Simulation summary

DD-RSH-CAM gives La on Ba's site in Ba3MgNb2O9 [P-3m1] (site 1a at 0 0 0) (remark: further charges may be stable) a charge-state transition level (+1/0) referenced to the VBM of 4.84 eV and a charge-state transition level (+1/0) under the CBM of 0.54 eV.